Simulation summary

a dielectric-dependent hybrid with spin–orbit coupling predicts that the interface of β-Al0.25In0.25Ga1.5O3 with β-Ga2O3, coherently strained to (010)-oriented β-In0.25Ga1.75O3 (remark: this method failed a lab check: barrier for holes) has a barrier height for holes going from β-Al0.25In0.25Ga1.5O3 to β-Ga2O3 of -0.0134 eV.
a dielectric-dependent hybrid with spin–orbit coupling predicts that the interface of β-Al1.25Ga0.75O3 with β-Al0.75In0.25GaO3, coherently strained to (010)-oriented β-Al1.25Ga0.75O3 (remark: this method failed a lab check: barrier for holes) has a barrier height for holes going from β-Al1.25Ga0.75O3 to β-Al0.75In0.25GaO3 of -0.162 eV.
a dielectric-dependent hybrid with spin–orbit coupling predicts that the interface of β-Al0.75Ga1.25O3 with β-Al1.5In0.25Ga0.25O3, coherently strained to (001)-oriented β-Al1.5In0.25Ga0.25O3 (remark: this method failed a lab check: barrier for holes) has a barrier height for holes going from β-Al0.75Ga1.25O3 to β-Al1.5In0.25Ga0.25O3 of 0.186 eV.
a dielectric-dependent hybrid with spin–orbit coupling gives β-Al0.5Ga1.5O3/β-Al0.75Ga1.25O3 on β-Al0.75Ga1.25O3(001) (remark: this method failed a lab check: barrier for holes) a barrier height for holes going from β-Al0.5Ga1.5O3 to β-Al0.75Ga1.25O3 of 0.0894 eV.
HSE06 with spin–orbit coupling gives the interface of GaN with Al0.25Ga0.75N, coherently strained to (10−10)-oriented In0.125Al0.875N (remark: this method failed a lab check: barrier for holes) a barrier height for holes going from GaN to Al0.25Ga0.75N of 0.220 eV.
a dielectric-dependent hybrid with spin–orbit coupling gives the interface of La0.5Bi0.5GaO3 with KNbO3, coherently strained to (001)-oriented KNbO3 a barrier height for holes going from La0.5Bi0.5GaO3 to KNbO3 of 0.507 eV, a computed band gap of La0.5Bi0.5GaO3 of 4.118 eV and a computed band gap of KNbO3 of 2.889 eV.
HSE06 with spin–orbit coupling predicts that the interface of AlP0.8125Sb0.1875 with GaAs, coherently strained to (001)-oriented GaAs has a barrier height for holes going from AlP0.8125Sb0.1875 to GaAs of -0.448 eV, a computed band gap of AlP0.8125Sb0.1875 of 1.522 eV and a computed band gap of GaAs of 1.304 eV.
a dielectric-dependent hybrid with spin–orbit coupling gives the interface of Ba0.5Sr0.5Sn0.5Ti0.5O3 with BaTiO3, coherently strained to (001)-oriented SrZrO3 a barrier height for holes going from Ba0.5Sr0.5Sn0.5Ti0.5O3 to BaTiO3 of -0.463 eV, a computed band gap of Ba0.5Sr0.5Sn0.5Ti0.5O3 of 4.79 eV and a computed band gap of BaTiO3 of 3.01 eV.